DFT results

Ir₃MgBa₄O₁₂ [R-3m]; DFT (r2SCAN); log moment slope with log volume 1.53; hydrostatic bulk modulus 109 GPa